## TbCu4Al8 in I4/mmm, no. 139, (100) facet, top layer Al, then Al and 4 Cu
DFT (r2SCAN) results
work function Φ: 4.40 eV

## La3Ni4P4O2 in I4/mmm, no. 139, (1114) facet, top layer Ni2P (out of LaNi2P), then P, La (out of LaO2), Ni2P (out of LaNi2P) and P
DFT (r2SCAN) results
work function Φ: 3.91 eV

## Zr2Se in P63/mmc, (10-10) surface
DFT (r2SCAN) results
work function Φ: 4.07 eV

## Ni3Rh8 in C2/m, no. 12, (100) facet
DFT (r2SCAN) results
work function Φ: 4.73 eV